[r²SCAN with HSE06 band edges] InGa₂N₃ (space group Cmc2₁), vacancy on the indium sublattice (V_In) (remark: further charges may be stable): unpaired-spin count for q = +3 = 0.00, unpaired-spin count for q = 0 = 3, unpaired-spin count for q = -1 = 2, unpaired-spin count for q = -2 = 1, unpaired-spin count for q = -3 = 0.00
[PET-OMAD-S (machine-learned potential)] SnSi₅C₆ (space group R3), -2% [0001] uniaxial strain: strain energy per atom = 6.448 meV/atom, uniaxial tensile stress (negative in compression) = -9.353 GPa
[HSE] Al₂Sn(BO₃)₂F₂ (space group I4₁/amd), magnesium at the aluminum position (Mg_Al) (remark: further charges may be stable): ε(-/0) − Ev = 0.62 eV, Ec − ε(-/0) = 4.71 eV
[PBEsol+D3] BaLi₂O₂ (space group I4₁/amd): hole effective mass (harmonic mean over directions) = 1.090 m_0
[r²SCAN+U shifted to the HSE06 gap] MnSc₆O₁₂ (space group R3̄): long-wavelength limit of the optical refractive index n∞ = 2.57, optical dielectric constant = 6.60, refractive index at 589 nm = 3.05, long-wavelength birefringence = 0.578, refractive-index anisotropy at 589 nm = 1.470, energy at which direct absorption first reaches 1 per micrometre = 1.34 eV
[r²SCAN+SOC] HoPtBi (space group F-43m), electrons (remark: The undoped crystal's own electrons and holes change the coefficient by 10 μV/K or more up to 10¹⁹ per cm³ at 300 K, up to 10²⁰ at 600 K and up to 10²⁰ at 900 K, and the second set's often at heavier doping and lower temperature too. Those values hang on the overlap, and on giving electrons and holes the same relaxation time. In the DFT code and without spin-orbit coupling, HSE06 gives these bands no gap): Seebeck coefficient at 300 K and a carrier concentration of 1e+18 cm⁻³ = -65 uV/K, Seebeck coefficient at 300 K and a carrier concentration of 1e+19 cm⁻³ = -74 uV/K, Seebeck coefficient at 300 K and a carrier concentration of 1e+20 cm⁻³ = -72 uV/K, Seebeck coefficient at 300 K and a carrier concentration of 1e+21 cm⁻³ = -31 uV/K
[r²SCAN+U] (100) SrV₂O(PO₄)₂ surface (space group Pnma), Sr-terminated, with O, half a layer of O and P beneath: V magnetic moment (topmost sites, within atomic spheres) = 1.37 Bohr magnetons
[r²SCAN+SOC] SiAsTe₃ (space group R3̄) (remark: The undoped crystal's own electrons and holes change the coefficient by 10 μV/K or more up to 10¹⁸ per cm³ at 600 K and up to 10¹⁹ at 900 K, and the second set's often at heavier doping and lower temperature too. Those values hang on the gap, and on giving electrons and holes the same relaxation time. r2SCAN usually makes a gap too narrow. HSE06 gives these bands a gap of 0.89 eV): Seebeck coefficient at zero doping and T = 600 K = -249 uV/K, Seebeck coefficient at zero doping and T = 900 K = -81 uV/K
[r²SCAN+U and HSE06] AgNiRhF6 (space group P42nm) (remark: has imaginary modes): optical dielectric constant = 2.98, refr. index = 1.73, Δn = 0.007, normal-incidence reflectance below the band gap = 0.071, αe = 11.2 Å³ per formula unit, highest polar longitudinal optical phonon frequency = 554 cm^-1
[HISS] Ti3WAl4 (space group C2/m): volume = 15.6 Å³/atom
[r²SCAN with HSE06 band edges] ZnRh2O4 (space group Fd-3m), In on Zn's site, in the growth that favours it most (remark: further charges may be stable): defect formation energy at the valence band maximum (q = 0) = 2.35 eV
[HSE06+BSE] lithium peroxide (space group P4₂/mnm), -0.8% [100] uniaxial strain: ground-state direct-exciton binding energy = 3.845 eV, lowest bright exciton energy = 4.945 eV
[r²SCAN with HSE06 band edges] tetragonal copper cadmium germanium selenide, antisite copper on the cadmium sublattice (Cu_Cd), in the growth environment that most promotes this defect: defect formation energy with EF halfway between the VBM and CBM = 0.32 eV
[HSE] CaCeAc₂P₄ (space group P2/m): computed VBM–CBM gap = 0.41 eV
[r²SCAN] Mn₃Al₅ (space group I4/mmm): 11 component of the elastic stiffness tensor in Voigt notation = 195 GPa, 12 component of the elastic stiffness tensor in Voigt notation = 41.8 GPa, 13 component of the elastic stiffness tensor in Voigt notation = 60.1 GPa, 33 component of the elastic stiffness tensor in Voigt notation = 173 GPa, 44 component of the elastic stiffness tensor in Voigt notation = 99.9 GPa, 66 component of the elastic stiffness tensor in Voigt notation = 110 GPa
[r²SCAN+rVV10] Ag₆PaCl₁₂ (space group R3̄): electronic DOS at the Fermi energy = 0.48 per eV per atom